First-principles data

CoRuF5 (C2/c) / r2SCAN+U / conventional cell volume (Z = 4) 364.3 Å³
zinc-blende BrCu / MACE-MPA-0 (machine-learned potential) / conventional cell volume (8 atoms) 189.8 Å³
SrRh2P2 (I4/mmm) / SevenNet-0 (machine-learned potential) / conventional cell volume 191.2 Å³ / number of formula units Z 2
orthorhombic S$_2$Sr$_3$Te (Immm, orthorhombic) / r2SCAN+rVV10 / conventional cell volume (12 atoms) 365.6 Å³
trigonal OSr$_3$Te$_2$ (P-3m1, trigonal) / r2SCAN / conventional cell volume (6 atoms) 179.0 Å³
cubic NiS$_4$Ti$_2$ (Fd-3m, cubic) / r2SCAN / conventional cell volume 957.6 Å³ / number of atoms in the cell 56
rhombohedral AgBiS$_2$ (R-3m, rhombohedral) / PBEsol / conventional cell volume (hexagonal axes, 12 atoms) 254.7 Å³ / volume per atom 21.23 Å³
L21 Cu$_2$InSc / PBEsol / conventional cell volume (Z = 4) 252.0 Å³
orthorhombic As$_2$NiPdY$_2$ (Pmc2$_1$, orthorhombic) / r2SCAN (remark: doubtful) / conventional cell volume (Z = 2) 229.5 Å³
monoclinic Ag$_2$InS$_4$Sc (P2/m, monoclinic) / r2SCAN / conventional cell volume 185.5 Å³ / number of atoms in the cell 8
Nb5Cr4Al (P4/mmm) / r2SCAN / conventional cell volume (Z = 1) 151.4 Å³ / volume per atom 15.14 Å³
FeCl3 (C2/m) / r2SCAN / conventional cell volume (Z = 4) 404.6 Å³
monoclinic GeSi$_3$ (Cm, monoclinic) / LDA / conventional cell volume 327.0 Å³ / number of formula units Z 4
monoclinic Ga$_2$Li$_2$SSe$_3$ (C2, monoclinic) / SevenNet-0 (machine-learned potential) / conventional cell volume 372.1 Å³ / number of atoms in the cell 16 / volume per atom 23.26 Å³
hexagonal MgYZn$_2$ (P6$_3$/mmc, hexagonal) / r2SCAN / conventional cell volume 160.5 Å³ / number of atoms in the cell 8
rhombohedral AgCl$_6$InLi$_2$ (R3, rhombohedral) / PBEsol / conventional cell volume (hexagonal axes) 633.5 Å³ / number of atoms in the cell 30